Crystal & Symmetry & Functional & Result \\
\hline
Ga2NaRh3 & P6/mmm & r²SCAN & crystallographic density Dx 7.71 g/cc; energy relative to competing phases 176 meV atom⁻¹; cohesion energy 4.17 eV atom⁻¹; D(EF) 0.48 per eV per atom \\
Au38CsY18 & Fmm2 & r²SCAN & crystallographic density Dx 12.13 g/cc; energy relative to competing phases 29 meV atom⁻¹ \\
As2Ni5O12 & C2/m & r²SCAN & crystallographic density Dx 5.27 g/cc; energy relative to competing phases 39 meV atom⁻¹; cohesion energy 4.47 eV atom⁻¹; D(EF) 0.24 per eV per atom \\
Tb2Pd2Pb & P4/mbm & r²SCAN & crystallographic density Dx 10.94 g/cc; energy relative to competing phases -41 meV atom⁻¹; D(EF) 0.51 per eV per atom \\